First-principles data

When Ag2Cl6LiSb (R3) is calculated with HSE06 hybrid DFT, the computed energy gap is 4.0 eV.